Crystal & Symmetry & Case & Method & Remark & Energy of dissociatively adsorbed NH₃ with adjacent fragments, using the r²SCAN functional [eV] \\
\hline
CaNbN2 & R-3m & (10-14) surface & r2SCAN meta-GGA & on (10−14), N next to Ca, H to N & -0.75 \\